Computed values

crystal  space group  theory  result
Sr2PdHfO6  P2_1/c, No. 14  r2SCAN  hole effective mass along b 3.5 m_0; hole band mass in a direction inclined at 18° to [001] 3.9 m_0; hole effective mass at 18 degrees from the direction perpendicular to the bc plane 4.1 m_0
BaWN3  P1, No. 1  r2SCAN  hole band mass in a direction inclined at 14° to [100] 0.80 m_0; hole mass 14° off the ab-plane normal 1.2 m_0; hole effective mass mh* at 2° from the b* axis 12 m_0
LiAg2IrF8  P2/m, No. 10  r2SCAN+rVV10  hole effective mass along b 7.6 m_0; effective mass of holes in a direction inclined at 8° to [101] 15 m_0; effective mass of holes in a direction inclined at 11° to [10−1] 29 m_0
RbCoInCl6  C2, No. 5  r2SCAN+U+rVV10  hole effective mass along b 5.1 m_0; hole eff. mass (a direction) 6.6 m_0
spinel LiCrGeO4  Imma, No. 74  r2SCAN+U  hole effective mass along b 1.9 m_0; hole eff. mass (a direction) 3.9 m_0
ordered Rb1.5Na0.5Se  Ibam, No. 72  r2SCAN+rVV10  hole effective mass along the c axis 2.8 m_0; hole eff. mass (a direction) 5.1 m_0; hole effective mass along b 18 m_0
KLaSiS4  P2_1/m, No. 11  r2SCAN+rVV10  hole effective mass along b 0.29 m_0; hole band mass in a direction inclined at 3° to [100] 12 m_0
CuCr(NH3)4O4  C2/c, No. 15  r2SCAN+rVV10  hole effective mass along b 32 m_0; hole band mass in a direction inclined at 2° to [100] 36 m_0
TlBa2YO5  Cmc2_1, No. 36  r2SCAN  hole effective mass along the c axis 3.5 m_0; hole eff. mass (a direction) 5.0 m_0; hole effective mass along b 14 m_0
Tl2Pm2US6  C2/m, No. 12  r2SCAN+rVV10  hole effective mass along b 14 m_0; effective mass of holes in a direction inclined at 12° to [101] 30 m_0; effective mass of holes in a direction inclined at 6° to [10−1] 41 m_0
KPdPaS3  Cmcm, No. 63  r2SCAN  hole eff. mass (a direction) 0.71 m_0; hole effective mass along the c axis 3.8 m_0; hole effective mass along b 38 m_0
Cs3RbAu6S5  P31m, No. 157  r2SCAN+rVV10  hole eff. mass (ab plane) 3.7 m_0; hole effective mass along the c axis 3.4 m_0